DFT results

Compound	Space group	expt.	Theory	Remark	Bulk/shear modulus ratio	Longitudinal wave speed c_L [km/s]	Transverse elastic wave velocity v_t [km/s]	Debye velocity [km/s]	Debye characteristic temperature [K]	Lower limit of lattice thermal conductivity [W/m-K]
Sc6PdAl5	Cmmm	-	r2SCAN	metallic, and in good metals electrons carry most of the heat	2.48	5.98	3.06	3.43	382	0.94
Sr5Pd2Au	I4/mcm	-	r2SCAN	metallic, and in good metals electrons carry most of the heat	2.71	2.93	1.45	1.63	153	0.32
Sc₄P₃Te	P6₃/mmc, hexagonal	-	r2SCAN	metallic, and in good metals electrons carry most of the heat	1.45	6.60	3.96	4.38	478	1.1
Y₄Zn₂In₅	P2/m, monoclinic	-	r2SCAN	metallic, and in good metals electrons carry most of the heat	2.19	3.90	2.08	2.32	238	0.53
ordered Sr₀.₅Ca₁.₅Ge	Pmc2₁, orthorhombic	-	r2SCAN	-	1.59	4.53	2.65	2.94	284	0.58
La	R-3m	La (P63/mmc): transverse speed of sound 1.486 km/s (293 K); La (dhcp, P63/mmc): Debye temperature 142 K; La (α, P63/mmc): longitudinal speed of sound 2770 m/s	r2SCAN	metallic, and in good metals electrons carry most of the heat	1.69	2.64	1.52	1.68	150	0.28
ScPt₂In₇	I4/mmm, tetragonal	-	r2SCAN	metallic, and in good metals electrons carry most of the heat	2.47	3.79	1.95	2.18	231	0.54
Nb3V4Sn2	P-3m1	-	r2SCAN	metallic, and in good metals electrons carry most of the heat	1.99	5.53	3.04	3.39	393	0.98
Mg4Sb2N	I4/mmm	-	r2SCAN	metallic, and in good metals electrons carry most of the heat	2.89	4.75	2.31	2.60	288	0.72
Ce2N2Se	P-3m1	-	r2SCAN	-	1.93	5.26	2.92	3.25	364	0.88
Ti₂NbRh₂Al₅	P4/mbm, tetragonal	-	r2SCAN	metallic, and in good metals electrons carry most of the heat	1.72	7.05	4.03	4.48	533	1.3
HfRhSn	P-62c, hexagonal	-	r2SCAN	metallic, and in good metals electrons carry most of the heat	2.25	4.65	2.46	2.75	309	0.76
CuVS₂	R3m, rhombohedral	-	r2SCAN	-	1.61	5.93	3.45	3.83	459	1.2
RhSi₃P₃	P2₁, monoclinic	-	r2SCAN	-	1.43	7.97	4.79	5.30	619	1.5
La₃Cu₂AgIn₃	P-62m, hexagonal	-	r2SCAN	metallic, and in good metals electrons carry most of the heat	2.42	3.60	1.86	2.08	214	0.48
SrCa₃Ag	Cm, monoclinic	-	r2SCAN	metallic, and in good metals electrons carry most of the heat	2.37	3.38	1.75	1.96	173	0.34